| Crystal | Space group | Case | Method | Remark | Result |
|---|---|---|---|---|---|
| HfIrGe | P-62m | - | DFT (r2SCAN) | - | resistivity times mean free path along worst axis 31.0 ×10⁻¹⁶ Ω m² |
| Ba$_{3}$Sc$_{2}$O$_{5}$Te | P4/mmm, tetragonal | at 600 K | DFT (r2SCAN) | - | lattice thermal conductivity within one 100 nm grain (a) 2.1 W/(m K); lattice thermal conductivity within one 100 nm grain (b) 2.1 W/(m K); lattice thermal conductivity within one 100 nm grain (c) 0.89 W/(m K) |
| La$_{3}$ZnIn$_{2}$ | P4/mmm, tetragonal | - | DFT (r2SCAN) | - | field gradient Vzz (Zn) 2.43 ×10²¹ V/m²; field gradient's asymmetry (Zn) 0.00; quadrupole coupling size (Zn) 7.15 MHz; highest NQR line (Zn) 2.15 MHz; field gradient Vzz (In) -6.31 ×10²¹ V/m²; field gradient's asymmetry (In) 0.00 |
| rutile TiO$_{2}$ | - | defect pair of an Al-on-Ti substitution and a Mg-on-Ti substitution (Al$_{\mathrm{Ti}}$–Mg$_{\mathrm{Ti}}$) | hybrid DFT (HSE06) | sensitive to the host's soft mode; the host may rearrange around Al_Ti–Mg_Ti(+1); shallow levels aren't counted | highest stable charge 1 e |